Computed values

At the r2SCAN shifted to the HSE06 gap level, RbBiZnO<sub>3</sub> (P2<sub>1</sub>/m) shows an optical absorption edge at 1 μm⁻¹ (direct transitions only) of 3.58 eV, a calculated optical absorption onset relative to E<sub>g</sub> of 0.22 eV, an optical absorption edge at 10 μm⁻¹ (direct transitions only) of 4.64 eV, a direct contribution to the absorption coefficient at 589 nm of 0.00 per μm and a photovoltaic efficiency limit of a 0.5 μm film from direct optical transitions of 0.9 %.

According to SCAN, chalcopyrite AgGaTe<sub>2</sub> has a lattice constant a of 6.321 Å and a cell parameter along the c axis of 12.090 Å. As measured, it has a = 6.283, c = 11.94 Å (chalcopyrite).

At the DFT-HSE06 level, Sc<sub>3</sub>Ni<sub>2</sub>Cd (P4/mmm) shows a formation energy of -0.45 eV/atom.

At the DFT-r2SCAN level, RbK2VO4 (I-42m) shows a density-of-states mass of conduction electrons of 2.7 m_0, an effective conduction band density of states (300 K) of 1.1e+20 per cm³, an energy difference between the first and second conduction bands of 0.17 eV, a hole effective mass of 7.1 m_0, a DOS effective mass m*<sub>DOS</sub> (holes) of 13 m_0 and a N<sub>v</sub> at 300 K of 1.2e+21 per cm³.

According to HSE06 + spin-orbit coupling, AlAs0.5625P0.4375/Al0.5Ga0.5As on GaAs(001) has a ΔE<sub>c</sub> (Al<sub>0.5</sub>Ga<sub>0.5</sub>As relative to AlAs<sub>0.5625</sub>P<sub>0.4375</sub>) of 0.485 eV, a ΔE<sub>v</sub> (AlAs<sub>0.5625</sub>P<sub>0.4375</sub> relative to Al<sub>0.5</sub>Ga<sub>0.5</sub>As) of -0.443 eV, a calculated E<sub>g</sub>(AlAs<sub>0.5625</sub>P<sub>0.4375</sub>) of 1.91 eV and a calculated E<sub>g</sub>(Al<sub>0.5</sub>Ga<sub>0.5</sub>As) of 1.96 eV.

According to DFT-r2SCAN, In<sub>2</sub>S<sub>3</sub> (Fddd) has a hole effective mass along [100] of 0.78 m_0, a b-axis hole effective mass of 1.8 m_0 and a m<sub>h</sub>* (∥ c) of 2.4 m_0.

According to r2SCAN+rVV10, ordered ReBr<sub>0.5</sub>Cl<sub>3.5</sub> (P2<sub>1</sub>/c) has a maximum local magnetic moment of 1.62 μ_B and a magnetisation μ<sub>0M</sub> of 0.00 T.

According to DFT-r2SCAN, Ti<sub>2</sub>Ta<sub>3</sub>Rh (C2/m) has a real part of the dielectric function at 633 nm of -5.7 and an ε<sub>2</sub> at 633 nm of 25.

According to Boltzmann equation in r2SCAN, with Al's mass set to 120, CdAlSbTe (Pmn2<sub>1</sub>) (temperature: 300, mass of: Al, mass: 120.0) has a wave-like tunneling fraction of the lattice thermal conductivity at 300 K from the Boltzmann transport equation in r2SCAN with the mass of one element altered of 1.23 %, a relative weight of four-phonon processes in the scattering of heat-conducting phonons at 300 K after changing the mass of one atomic species (r2SCAN Boltzmann transport) of 14.4 %, a phonon mean free path at 50% cumulative lattice thermal conductivity at 300 K (BTE, r2SCAN, one element's mass changed) of 188.3 nm, a κ<sub>L</sub> along a at 300 K (BTE, r2SCAN, one element's mass modified) of 6.68 W/(m K), a κ<sub>l</sub>,b (300 K, BTE, r2SCAN, mass substitution on one element) of 4.60 W/(m K) and a c-axis lattice thermal conductivity at 300 K from the Boltzmann transport equation in r2SCAN with the atomic mass of one element altered of 6.01 W/(m K).

At the DFT-r2SCAN level, Ti<sub>8</sub>Pt<sub>7</sub>Al<sub>15</sub> (Imm2) shows a net spin moment μ<sub>S</sub> from a spin-orbit calculation of 0.92 μB per formula unit.

According to HSE06+D3, CO<sub>2</sub> (Pa-3) (under 4 GPa pressure) has a lowest zone-center optical phonon frequency (negative if imaginary) of 92.23 cm-1.

According to DFT-r2SCAN, Mn<sub>3</sub>Sn (Pm-3n) (remark: not the ground state) has a magnetization M of 2.83 μB per atom.